| Compound | Symmetry | Functional | net magnetic moment μ [μ_B/atom] |
|---|---|---|---|
| (C4H4N2)(C2I2) | P-1 | r²SCAN+rVV10 | 0.00 |
| GaZn2AsN4 | I-42m | DFT (r2SCAN) | 0.00 |
| SnInBa4Sb2O12 | R-3m | DFT (PBEsol) | 0.00 |
| ScNiTeO6 | P42nm | r²SCAN+U | 0.00 |